First-principles data

| Crystal | Symmetry | Theory | Remark | Result |
|---|---|---|---|---|
| hexagonal NbPV | P-62m | r2SCAN meta-GGA | - | volume of the conventional unit cell 124.9 Å³; number of atoms in the cell 9; volume per atom 13.88 Å³ |
| trigonal CdO4Zn3 | P3m1 | r2SCAN meta-GGA | - | volume of the conventional unit cell 102.7 Å³; number of formula units Z 1 |
| monoclinic GeLi2S2Se2Sn | Cm | SevenNet-l3i5 (machine-learned potential) | - | volume of the conventional unit cell 384.1 Å³; number of formula units Z 2 |
| tetragonal Bi2O6RuV | P4/mmm | CHGNet 0.3.0 (machine-learned potential) | - | volume of the conventional unit cell (Z = 1) 124.5 Å³ |
| cubic CoNi2Si | F-43m | MACE-MPA-0 (machine-learned potential) | - | volume of the conventional unit cell 171.4 Å³; number of formula units Z 4; volume per atom 10.71 Å³ |
| Cs2SbICl5 | Cmmm | HSEsol | - | volume of the conventional unit cell 1212 Å³; number of atoms in the cell 36 |
| orthorhombic CaLaPd | Cmcm | vdW-DF-cx | - | volume of the conventional unit cell 360.6 Å³; number of formula units Z 4 |
| orthorhombic BiBrMnSe2 | Pnma | DFT (PBEsol) | not the ground state | volume of the conventional unit cell 495.1 Å³; number of formula units Z 4 |
| orthorhombic CGe | Ama2 | DFT (PBEsol) | - | volume of the conventional unit cell (16 atoms) 250.6 Å³ |
| LaPt2Al | Pnma | r2SCAN meta-GGA | - | volume of the conventional unit cell (Z = 4) 332.6 Å³; volume per atom 20.79 Å³ |
| trigonal GeO8Si2Ti | P3m1 | PET-OMAD-S (machine-learned potential) | - | volume of the conventional unit cell 235.4 Å³; number of atoms in the cell 12 |
| trigonal CsF6GeLi | P312 | DFT (PBEsol) | - | volume of the conventional unit cell 151.3 Å³; number of atoms in the cell 9 |